DFT results

Cr3O4 (I41/amd) / r2SCAN+U / maximal altermagnetic spin-splitting energy 0.14 eV / average altermagnetic spin splitting 0.030 eV